Within r2SCAN+rVV10, a cubic MgAl2O4(100)/orthorhombic LaAsTe(001) stack is found to have a smallest cross-interface atomic separation of 2.34 Å.
Within r2SCAN shifted to the HSE06 gap, BaYGe4N7 in P63mc is found to have a refractive index at 589 nm (E ⊥ c) of 2.32 and a refractive index n in the crystallographic c direction at λ = 589 nm of 2.34.
CoCrCl6 in C2, monoclinic was studied in r2SCAN+U+rVV10, where its conduction-band effective mass at 7° from [101] equals 2.7 m₀, its electron effective mass me* along the b direction equals 6.9 m₀ and its conduction-band effective mass at 9° from [10−1] equals 23 m₀.
Sr2RhZn3 in Pmm2, orthorhombic was studied in DFT-r2SCAN, where its unscreened intraband plasma energy equals 4.62 eV, its lowest principal unscreened plasma frequency equals 4.18 eV, its lowest plasmon energy ħω_pl equals 5.66 eV, its localised surface plasmon Q factor (−ε1/ε2) for 633 nm light equals 0.62, its fraction of incident sunlight absorbed by an opaque specimen equals 35 % and its visible light transmission (VLT) through a 10 nm film equals 34 %.
Mo3B4 in Immm, orthorhombic (on the lattice of Cr3B4) was studied in HISS+SOC, where its theoretical electronic band gap equals 0.00 eV.
KLa2AgS4 in Cmcm, orthorhombic was studied in r2SCAN + spin-orbit coupling, where its valence-band spin splitting equals 0.00 meV, its k-linear spin-splitting coefficient of the valence band equals 0.00 eV Å, its conduction band spin-splitting energy equals 0.00 meV and its spin-splitting strength α in the conduction band equals 0.00 eV Å.
NpBe13 in Fm-3c, cubic was studied in DFT-r2SCAN, where its V/N equals 9.6 Å³/atom.
Within DFT-r2SCAN, MgTi2N in C2/m, monoclinic is found to have an average DOS within approximately ±0.2 eV of the Fermi level of 0.688 states/eV per atom and a Fermi-surface average of vF of 2.456 10⁵ m/s.